Calculated properties

| Crystal | Symmetry | Theory | Result |
|---|---|---|---|
| tetragonal As4CdGa2Si | I-42m, no. 121 | HSE06 | conventional cell volume 375.8 Å³; number of atoms in the cell 16 |
| Hf4N3 | R-3m | r2SCAN | conventional cell volume (hexagonal axes) 277.2 Å³; number of formula units Z 3 |
| tetragonal Cd2HgSSe2 | I-4m2, no. 119 | Stillinger-Weber (force field) | volume of the conventional unit cell 322.3 Å³; number of atoms in the cell 12 |
| Ta2NbN3 | P-62c | r2SCAN | conventional cell volume 136.8 Å³; number of formula units Z 2 |
| GeSi7 | Pm | PET-OMat-S (machine-learned potential) | cell volume V 166.1 Å³; number of formula units Z 1 |
| orthorhombic Cd3MgSeTe4Zn | C222, no. 21 | PBE | volume of the unit cell 1326 Å³; number of formula units Z 4 |
| tetragonal CdP2 | I4122, no. 98 | r2SCAN+rVV10 | unit cell volume (12 atoms) 264.5 Å³; volume per atom 22.04 Å³ |
| tetragonal Br3NbO | P-421m, no. 113 | r2SCAN+D4 | unit cell volume (20 atoms) 536.4 Å³; volume per atom 26.82 Å³ |
| cubic ordered In0.25Ga0.75 | Pm-3m, no. 221 | r2SCAN+rVV10 | cell volume V (4 atoms) 79.00 Å³ |
| trigonal Ag3InMg2 | P-3m1, no. 164 | r2SCAN | volume of the unit cell (6 atoms) 110.8 Å³ |
| Hf2GeTe2 | Pnma | r2SCAN+D4 | volume of the conventional unit cell 475.0 Å³; number of atoms in the cell 20 |
| hexagonal Li2Te | P63/mmc, no. 194 | LDA | volume of the unit cell (6 atoms) 129.5 Å³ |
| rhombohedral Se6SnTiZr | R3, no. 146 | r2SCAN+rVV10 | volume of the unit cell (hexagonal axes) 674.3 Å³; number of atoms in the cell 27 |
| monoclinic MoS2Te2W | Cm, no. 8 | PET-OMAD-S+D3(BJ) (machine-learned potential) | cell volume 240.5 Å³; number of formula units Z 2 |
| tetragonal Nb2Se | P4/nmm, no. 129 | rev-vdW-DF2 | conventional cell volume (6 atoms) 113.5 Å³ |
| antifluorite GeMg2 | - | PET-MAD-S 1.6 (machine-learned potential) | unit cell volume (12 atoms) 258.1 Å³; volume per atom 21.51 Å³ |